compound & symmetry & functional & result \\
\hline
Al3MgSc4 & P4/mmm & r²SCAN & Sc 3d partial density of states at the Fermi level per eV per Sc atom 0.83; Al 3p partial density of states at the Fermi level per eV per Al atom 0.15 \\
Rh7Ru2Ni2 & P-1 & r²SCAN & Ni 3d partial density of states at the Fermi level per eV per Ni atom 1.15; Ru 4d partial density of states at the Fermi level per eV per Ru atom 1.14; Rh 4d partial density of states at the Fermi level per eV per Rh atom 1.05 \\
CaNi2GeAs & I4mm & r²SCAN & Ca 3d partial density of states at the Fermi level per eV per Ca atom 0.37; Ni 3d partial density of states at the Fermi level per eV per Ni atom 0.80; Ge 4s partial density of states at the Fermi level per eV per Ge atom 0.042; Ge 4p partial density of states at the Fermi level per eV per Ge atom 0.39; As 4s partial density of states at the Fermi level per eV per As atom 0.038; As 4p partial density of states at the Fermi level per eV per As atom 0.40 \\
Ga4Ru5Fe & P4/mmm & r²SCAN & Fe 3d partial density of states at the Fermi level per eV per Fe atom 0.41; Ru 4d partial density of states at the Fermi level per eV per Ru atom 1.46; Ga 4s partial density of states at the Fermi level per eV per Ga atom 0.008; Ga 4p partial density of states at the Fermi level per eV per Ga atom 0.13 \\
NiCeSb2 & P2_1/m & r²SCAN & Ce 5d partial density of states at the Fermi level per eV per Ce atom 0.44; Ce 4f partial density of states at the Fermi level per eV per Ce atom 1.03; Ni 3d partial density of states at the Fermi level per eV per Ni atom 0.69; Sb 5s partial density of states at the Fermi level per eV per Sb atom 0.023; Sb 5p partial density of states at the Fermi level per eV per Sb atom 0.32 \\
AuAgPtBa6 & P-31c & r²SCAN & Ba 5d partial density of states at the Fermi level per eV per Ba atom 0.51; Pt 5d partial density of states at the Fermi level per eV per Pt atom 0.039; Ag 4d partial density of states at the Fermi level per eV per Ag atom 0.009; Au 5d partial density of states at the Fermi level per eV per Au atom 0.014 \\
AgZr7 & Fm-3m & r²SCAN & Zr 4d partial density of states at the Fermi level per eV per Zr atom 1.69; Ag 4d partial density of states at the Fermi level per eV per Ag atom 0.14 \\
Al4GaIrSc & P4/mmm & r²SCAN & Sc 3d partial density of states at the Fermi level per eV per Sc atom 0.55; Ir 5d partial density of states at the Fermi level per eV per Ir atom 0.24; Ga 4s partial density of states at the Fermi level per eV per Ga atom 0.010; Ga 4p partial density of states at the Fermi level per eV per Ga atom 0.17; Al 3p partial density of states at the Fermi level per eV per Al atom 0.15 \\
PdVZr2N & P4/mmm & r²SCAN & Zr 4d partial density of states at the Fermi level per eV per Zr atom 0.43; V 3d partial density of states at the Fermi level per eV per V atom 0.22; Pd 4d partial density of states at the Fermi level per eV per Pd atom 0.20; N 2p partial density of states at the Fermi level per eV per N atom 0.016 \\
In3Te4 & P-43m & r2SCAN+rVV10 & In 5s partial density of states at the Fermi level per eV per In atom 0.42; In 5p partial density of states at the Fermi level per eV per In atom 0.14; Te 5s partial density of states at the Fermi level per eV per Te atom 0.052; Te 5p partial density of states at the Fermi level per eV per Te atom 0.36 \\
Al16Rh3Sc4 & P4/mmm & r²SCAN & Sc 3d partial density of states at the Fermi level per eV per Sc atom 0.47; Rh 4d partial density of states at the Fermi level per eV per Rh atom 0.24; Al 3p partial density of states at the Fermi level per eV per Al atom 0.18 \\
SnIn6Mg2 & P-1 & r²SCAN & In 5s partial density of states at the Fermi level per eV per In atom 0.11; In 5p partial density of states at the Fermi level per eV per In atom 0.35; Sn 5s partial density of states at the Fermi level per eV per Sn atom 0.10; Sn 5p partial density of states at the Fermi level per eV per Sn atom 0.38 \\
GaZn5Sr2 & Cmcm & r²SCAN & Sr 4d partial density of states at the Fermi level per eV per Sr atom 0.87; Zn 3d partial density of states at the Fermi level per eV per Zn atom 0.008; Ga 4s partial density of states at the Fermi level per eV per Ga atom 0.027; Ga 4p partial density of states at the Fermi level per eV per Ga atom 0.87 \\
LaNi2Pt & R-3m & r²SCAN & La 5d partial density of states at the Fermi level per eV per La atom 0.52; La 4f partial density of states at the Fermi level per eV per La atom 0.054; Ni 3d partial density of states at the Fermi level per eV per Ni atom 0.86; Pt 5d partial density of states at the Fermi level per eV per Pt atom 0.66 \\
Ce2Zn6Ge3 & P-62m & r²SCAN & Ce 5d partial density of states at the Fermi level per eV per Ce atom 0.25; Ce 4f partial density of states at the Fermi level per eV per Ce atom 0.21; Zn 3d partial density of states at the Fermi level per eV per Zn atom 0.003; Ge 4s partial density of states at the Fermi level per eV per Ge atom 0.010; Ge 4p partial density of states at the Fermi level per eV per Ge atom 0.064 \\
Co3Au2Ga8 & Cmmm & r²SCAN & Co 3d partial density of states at the Fermi level per eV per Co atom 0.67; Au 5d partial density of states at the Fermi level per eV per Au atom 0.074; Ga 4s partial density of states at the Fermi level per eV per Ga atom 0.050; Ga 4p partial density of states at the Fermi level per eV per Ga atom 0.20 \\